First-principles data

[DFT-r2SCAN] Ca2Ag3GaGe4 in P-4m2: wavelength at the reflectance minimum = 560 nm, minimum reflectance of the dip = 49 %
[DFT-r2SCAN] CaCF in C2/m: effective mass mn* for electrons 11° away from the a axis = 0.47 mₑ, electron effective mass along b = 0.61 mₑ, me* at 11° from the ab-plane normal = 1.6 mₑ
[DFT-r2SCAN] amorphous C50Si50 at 2.591 g/cm³ (remark: a learned potential made the glass): DC dielectric constant = 12.602
[DSH] MgCd2Zn3Se6 in P3m1: computed band gap Eg = 2.47 eV
[r²SCAN+rVV10] Fm-3m TiN(100) on P-3m1 SrZn2As2(0001): shortest film–substrate distance = 2.19 Å, dipole-induced potential shift at the interface = -1.16 eV
[DFT-r2SCAN] TiCrRhAl in F-43m: absorption cross section per particle volume (C_abs/V) for a small sphere immersed in water, 400 to 700 nm = 10 μm²/μm³, absorption cross section per particle volume (C_abs/V) for a small sphere immersed in water, 700 to 1350 nm = 2.8 μm²/μm³
[DFT-r2SCAN] Sr3Ta6Si4O26 in P-62m: electron–LO-phonon coupling constant αe = 6.21, Fröhlich coupling constant α for holes = 14.6, average longitudinal optical (LO) phonon energy = 67 meV
[DFT-HSE06] K4Na4SOSe2 in I4mm: computed band gap Eg = 2.80 eV
[DFT-r2SCAN] LaTa7O19 in P-6c2, calculated at 300 K: κL,a = 1.2 W/m·K, b-axis lattice thermal conductivity = 1.2 W/m·K, lattice thermal conductivity along [001] = 3.0 W/m·K
[DFT-r2SCAN] La2C2F in C2/c: elastic constant C46 = 0.3 GPa
[DFT-HSE06] Na3YBr6 in P2_1/c: computed band gap Eg = 5.54 eV
[r²SCAN+rVV10] P6_3/mmc Zn(0001) on top of P4_12_12 SiO2(101): shortest film–substrate distance = 2.01 Å, dipole-induced potential shift at the interface = -2.71 eV